Ti2TaAl [I4/mmm] by r²SCAN -> unit cell volume (Z = 2) 134.7 Å³, volume per atom 16.84 Å³
ZrN [P-6m2] by GGA-PBEsol -> cell volume (Z = 1) 24.17 Å³
ZrMoN [P4/nmm] by PET-OMat-S (machine-learned potential) -> unit cell volume 81.35 Å³, number of formula units Z 2
ZrInSeS [R3m] by GGA-PBEsol -> cell volume V (hexagonal axes, 12 atoms) 271.5 Å³